BiLa4AgO4 (No. 65) by GGA-PBE -> ρ 6.77 g cm⁻³, decomposition energy (negative if stable) -40 meV atom⁻¹, cohesive energy 6.03 eV atom⁻¹
SnCe3 (No. 221) by GGA-PBE -> ρ 8.07 g cm⁻³, decomposition energy (negative if stable) -56 meV atom⁻¹, cohesive energy 4.48 eV atom⁻¹, DOS at E_F 2.95 per eV per atom
Bi3SICl2 (No. 12) by r2SCAN+rVV10 -> ρ 6.20 g cm⁻³, decomposition energy (negative if stable) 48 meV atom⁻¹, cohesive energy 2.75 eV atom⁻¹
TiPbBa2O6 (No. 166) by r²SCAN -> ρ 7.34 g cm⁻³, decomposition energy (negative if stable) 20 meV atom⁻¹, cohesive energy 5.50 eV atom⁻¹
LuSb3F12 (Cm) by r2SCAN+D3 -> ρ 5.50 g cm⁻³, decomposition energy (negative if stable) 54 meV atom⁻¹
Ti2CeNaO6 (No. 26) by GGA-PBE -> ρ 5.06 g cm⁻³, decomposition energy (negative if stable) -25 meV atom⁻¹, cohesive energy 6.49 eV atom⁻¹, DOS at E_F 0.35 per eV per atom
Ag5Mg7La6 (No. 189) by GGA-PBE -> ρ 5.29 g cm⁻³, decomposition energy (negative if stable) 16 meV atom⁻¹, cohesive energy 2.94 eV atom⁻¹, DOS at E_F 1.08 per eV per atom
HfZrTc2 (Fm-3m) by r²SCAN -> ρ 11.12 g cm⁻³, decomposition energy (negative if stable) 0 meV atom⁻¹, cohesive energy 6.59 eV atom⁻¹, DOS at E_F 0.81 per eV per atom
HfBrCl (No. 12) by r2SCAN+rVV10 -> ρ 6.97 g cm⁻³, decomposition energy (negative if stable) 85 meV atom⁻¹, cohesive energy 4.71 eV atom⁻¹
Al2ThC2 (No. 194) by vdW-DF3-opt2 -> ρ 7.45 g cm⁻³, decomposition energy (negative if stable) 49 meV atom⁻¹, DOS at E_F 0.18 per eV per atom
BiAs2Te3I3 (No. 146) by r2SCAN+rVV10 -> ρ 6.02 g cm⁻³, decomposition energy (negative if stable) 11 meV atom⁻¹, cohesive energy 2.50 eV atom⁻¹
GeBr4 (P21/c) by r2SCAN+D4 -> ρ 3.74 g cm⁻³, decomposition energy (negative if stable) -165 meV atom⁻¹